{"formula": "NaCl-type BaSe", "xc": "MACE-MPA-0 (machine-learned potential)", "unit-cell volume (Z = 4) [Å³]": 296.6}